Calculated properties

Task: estimate the GGA-PBEsol result for LaAcPt2Si2 (P-6m2, #187).
Answer: net magnetic moment 0.00 μB per formula unit

Task: estimate the r²SCAN result for Ti8C3N4 (R-3m, #166).
Answer: net magnetic moment 0.00 μB per formula unit

Task: estimate the BEEF-vdW result for MnFe (P4/nmm, #129) (remark: other calculations of this phase find no net moment).
Answer: net magnetic moment 3.18 μB per formula unit

Q: What does DFT-LDA give for CdCl2-type nickel chloride (R-3m, #166) (remark: other calculations of this phase find no net moment)?
A: The net magnetic moment is 2.00 μB per formula unit.